Simulation summary

At the PBEsol level, TiRhAs in F$\bar{4}$3m shows a unit cell volume of 198.0 Å³ and a number of atoms in the cell of 12. At the PBEsol level, TaAg$_2$Cu$_3$ in P4mm shows a unit cell volume of 85.01 Å³ and a number of formula units Z of 1. At the r2SCAN level, SrYAgSeS$_2$ in Cmcm shows a unit cell volume of 585.6 Å³ and a number of formula units Z of 4. At the PBEsol level, RuCoNiCu$_2$Al$_5$ in Amm2 shows a unit cell volume of 247.4 Å³ and a number of formula units Z of 2. At the optB88-vdW level, galena (PbS) in Fm-3m shows a unit cell volume (8 atoms) of 220.7 Å³. At the PBEsol level, La2Nb12W3O37 in C2/m shows a unit cell volume of 1456 Å³ and a number of atoms in the cell of 108. At the r2SCAN+U level, Ba$_2$MnTiO$_6$ in Fm$\bar{3}$m shows a unit cell volume of 492.8 Å³ and a number of formula units Z of 4. According to r2SCAN+U, V$_6$(P$_3$O$_{10}$)(P$_2$O$_7$)$_2$ in P2$_1$/m has a unit cell volume of 862.8 Å³, a number of atoms in the cell of 74 and a volume per atom of 11.66 Å³.